Calculated properties

With DFT-r2SCAN, we obtain for CuPt-ordered In2PAs a unit cell volume (hexagonal axes) of 325.1 Å³, a number of formula units Z of 3 and a volume per atom of 27.09 Å³.
With DFT-PBE, we obtain for Rb2LiVSe4 (Fddd) a unit cell volume (Z = 8) of 2079 Å³ and a volume per atom of 32.48 Å³.
With DFT-PBEsol, we obtain for Sr2Y (I4/mmm) a unit cell volume (Z = 2) of 255.0 Å³.
Calculations on ordered NiSb1.5As1.5 (R-3) with DFT-r2SCAN yield a unit cell volume (hexagonal axes, 48 atoms) of 1010 Å³.
With DFT-r2SCAN, we obtain for Ir2TiGa (I4/mmm) a unit cell volume (8 atoms) of 115.3 Å³.
Calculations on MoW2Se9 (Cmmm) with PET-MAD-S 1.6 (machine-learned potential) yield a unit cell volume of 755.1 Å³, a number of formula units Z of 2 and a volume per atom of 31.46 Å³.
With PET-OMat-S (machine-learned potential), we obtain for ordered AlP0.25Sb0.75 (Amm2) a unit cell volume of 442.6 Å³ and a number of atoms in the cell of 16.
Calculations on SrIrRhB2 (I-4m2) with DFT-HSE06 yield a unit cell volume (Z = 2) of 161.2 Å³ and a volume per atom of 16.12 Å³.
With DFT-r2SCAN, we obtain for Ru3Si (P4/mmm) a unit cell volume (Z = 1) of 51.96 Å³.
With rev-vdW-DF2, we obtain for TlPbFCl2 (P2_1/m) a unit cell volume (10 atoms) of 277.8 Å³.
With DFT-PBE, we obtain for TiWB3 (Cmcm) a unit cell volume (Z = 4) of 186.4 Å³ and a volume per atom of 9.320 Å³.
With DFT-PBEsol, we obtain for ordered InP0.8Sb0.2 (R3m) a unit cell volume (hexagonal axes) of 813.6 Å³ and a number of atoms in the cell of 30.
With DFT-HSE06, we obtain for RaNaSF (P4/nmm) a unit cell volume of 191.9 Å³, a number of atoms in the cell of 8 and a volume per atom of 23.98 Å³.
Calculations on SrPdO3 (Pnma) with DFT-r2SCAN yield a unit cell volume of 247.2 Å³ and a number of formula units Z of 4.
With DFT-r2SCAN, we obtain for Ti5In3 (Fmmm) a unit cell volume of 607.7 Å³ and a number of atoms in the cell of 32.
With PET-OMat-S (machine-learned potential), we obtain for TbPt4Au (F-43m) a unit cell volume (24 atoms) of 433.5 Å³.
Calculations on MgCo4O5 (R3m) with MACE-MPA-0 (machine-learned potential) yield a unit cell volume (hexagonal axes) of 370.1 Å³ and a number of atoms in the cell of 30.
With r²SCAN+rVV10, we obtain for Sn6Se5 (C2/m) a unit cell volume (Z = 2) of 588.3 Å³ and a volume per atom of 26.74 Å³.
With r²SCAN+rVV10, we obtain for LiAs2O3Cl (Cm) a unit cell volume of 217.4 Å³ and a number of formula units Z of 2.
Calculations on FeP2O4F4 (C2) with r²SCAN+U yield a unit cell volume of 335.9 Å³ and a number of formula units Z of 2.
With DFT-PBEsol, we obtain for SiSe2 (I-42d) a unit cell volume (Z = 4) of 305.8 Å³.
With DFT (LDA), we obtain for CaCdH2O2F2 (Pm) a unit cell volume of 88.05 Å³, a number of formula units Z of 1 and a volume per atom of 11.01 Å³.
Calculations on In4PAsSb2 (Cm) with TM yield a unit cell volume (16 atoms) of 487.5 Å³.
Calculations on Ti2Nb2CN3 (P4mm) with DFT-PBEsol yield a unit cell volume of 80.72 Å³ and a number of atoms in the cell of 8.
Calculations on SnVAsO6 (P312) with DFT-HSE06 (remark: not the ground state) yield a unit cell volume of 92.60 Å³ and a number of atoms in the cell of 9.
Calculations on Ca2N (R-3m) with DFT-PBEsol yield a unit cell volume (hexagonal axes, Z = 3) of 208.8 Å³ and a volume per atom of 23.20 Å³.
With r²SCAN+rVV10, we obtain for AuCl5 (Cmcm) a unit cell volume (24 atoms) of 647.3 Å³.
With DFT-PBEsol, we obtain for spinel CdAl2O4 (Fd-3m) a unit cell volume of 588.5 Å³, a number of formula units Z of 8 and a volume per atom of 10.51 Å³.
Calculations on La5LiS8 (I-4) with DFT-PBEsol yield a unit cell volume of 631.3 Å³, a number of atoms in the cell of 28 and a volume per atom of 22.55 Å³.
Calculations on InAl3SbAs3 (Pmm2) with DFT-PBEsol yield a unit cell volume (8 atoms) of 205.6 Å³.
With Stillinger-Weber (force field), we obtain for ordered CdS0.75Se0.25 (Pm) a unit cell volume of 408.3 Å³ and a number of atoms in the cell of 16.
Calculations on Ni2Al5 (P63/mmc) with EAM (force field) (remark: doubtful: it relaxed to a cell whose proportions differ from the given one's by over 8%) yield a unit cell volume of 441.3 Å³ and a number of formula units Z of 4.